Q: What does r2SCAN+rVV10 give for Y4ZnTe3 (Cmmm)?
A: The rigidity modulus is 34 GPa and the modulus of elasticity in tension is 86 GPa.

Q: What does r2SCAN+rVV10 give for C4H12O3Si (P21/c)?
A: The H 1s electron count per atom (filled states) is 0.7, the VBM-referenced center of mass of the occupied H 1s partial DOS is -5.27 eV, the Si 3p electron count per atom (filled states) is 1.9, the VBM-referenced center of mass of the occupied Si 3p partial DOS is -3.54 eV, the C 2p electron count per atom (filled states) is 3.2 and the VBM-referenced center of mass of the occupied C 2p partial DOS is -3.71 eV.

Task: estimate the SOGGA11 result for Ti4AuC2As (P-6m2) (+3% uniaxial deformation along [11-20]).
Answer: average volume per atom 14.1 A^3/atom

Q: What does HSE06 hybrid DFT give for Lu_Sr (site 3 of 3) in SrSiO3 (P-1) (substituted fraction x = 1/6) (remark: doubtful: it includes the strain energy of another functional's geometry)?
A: The energy of substitution is 1.70 eV.